Calculated properties

According to DFT (r2SCAN), orthorhombic MgCdS₂ (Pna2₁, no. 33) has a volume of the conventional unit cell of 383.3 Å³, a number of formula units Z of 4 and a volume per atom of 23.95 Å³.
According to r2SCAN+rVV10, monoclinic C₁₀H₁₃ClN₄O (Cc, no. 9) has a volume of the unit cell of 1036 Å³ and a number of formula units Z of 4.